| formula | space group | method | single-layer ionization energy (IE) [eV] | monolayer electron affinity [eV] | geometric thickness of one layer (without vdW radii) [Å] | layer strain upon isolation from the bulk [%] | center-to-center distance between adjacent layers in the bulk [Å] | minimum interlayer atom–atom distance [Å] |
|---|---|---|---|---|---|---|---|---|
| Tl2O | R-3m | r2SCAN+rVV10 | 5.07 | 3.90 | 3.05 | -0.6 | 6.39 | 3.91 |